Calculated properties

compound  space group  case  method  adsorption energy E_ads of H at the r2SCAN level [eV]
Hf2 N3 Sc1  P3̄m1  (101̄2) surface  r2SCAN meta-GGA  -0.65
B2 Ca1 Cu2 Na1 Pt6  P6/mmm  (0001) surface, slab: large  r2SCAN meta-GGA  -0.81